First-principles data

- α-GaN, cadmium–fluorine complex (Cd_Ga–F_i): HSE06 (remark: Cd_Ga–F_i can rearrange into a lower defect; shallow levels aren't counted) most negative stable charge state -2 e
- MgGeSe2 in P-3m1: PET-OMAD-S (machine-learned potential) lowest zone-center optical phonon frequency (negative if imaginary) 72.42 cm⁻¹
- LiCm2HO3 in Immm: r2SCAN m*_DOS (electrons) 0.98 m_0, CB effective density of states at 300 K 2.4e+19 cm^-3, energy difference from the first conduction band to the next with the same spin 0.81 eV, hole effective mass 1.6 m_0, DOS effective mass m*_DOS (holes) 3.6 m_0, VB effective density of states at 300 K 1.7e+20 cm^-3
- Ag2HgSiSe2S2 in C2: r2SCAN B_0 49 GPa